According to r2SCAN, In3AlP2Sb2 in Cmm2 has a calculated electronic band gap of 0.46 eV.
At the r2SCAN+D3(BJ) level, TiNbIn$_{2}$ in P4/mmm shows a calculated electronic band gap of 0.00 eV.
According to r2SCAN, HfTi$_{2}$Bi in P4/mmm has a calculated electronic band gap of 0.00 eV.
According to HSE06, BaAg$_{6}$Se$_{4}$ in I4/mmm has a calculated electronic band gap of 0.21 eV.
At the HSE06 level, Rb$_{3}$U$_{4}$O$_{12}$ in R-3m shows a calculated electronic band gap of 2.97 eV.
At the r2SCAN+rVV10 level, CsRbAuSb in P2$_{1}$/m (fixed CsRbAgSb cell) shows a calculated electronic band gap of 1.19 eV.
According to HSE06+D3(BJ), C$_{2}$N$_{2}$O$_{2}$Se in Pnma (under 1 GPa) has a calculated electronic band gap of 3.06 eV.
At the PBEsol+SOC level, Sc2Co3Ir in R-3m shows a calculated electronic band gap of 0.00 eV.
According to GW (G0W0@r2SCAN), Ca$_{7}$SiN$_{6}$ in Pbcn (start: r²SCAN) has a calculated electronic band gap of 3.15 eV.
At the HSE06 level, LiZrNTe in P3m1 shows a calculated electronic band gap of 0.00 eV.
According to r2SCAN, Ca$_{2}$O in P4$_{2}$/mnm has a calculated electronic band gap of 0.00 eV.
At the HSE06 level, FeNb$_{2}$Se$_{4}$ in C2/m shows a calculated electronic band gap of 0.00 eV.
According to r2SCAN, Mg2Zn in P-3 has a calculated electronic band gap of 0.00 eV.
According to r2SCAN, Ru$_{2}$TiGa in P4/mmm has a calculated electronic band gap of 0.00 eV.
At the evGW0@r2SCAN level, Ag2MgSnS4 in Ama2 shows a calculated electronic band gap of 1.44 eV.
At the HSEsol level, Zr$_{2}$Ni$_{12}$Si$_{7}$ in P-3 (under biaxial strain of -2.4% in the (11-20) plane) shows a calculated electronic band gap of 0.00 eV.